Calculated properties

Crystal & Symmetry & Method & Shear modulus μ [GPa] & Young's modulus [GPa] \\
\hline
tetragonal FeGa2Ir4Mn2Zr & P4/mmm, No. 123 & r2SCAN & 95 & 245 \\
tetragonal potassium thallium cobalt sulfide KTl3Co8S8 & P4/mmm, No. 123 & r2SCAN & 27 & 69 \\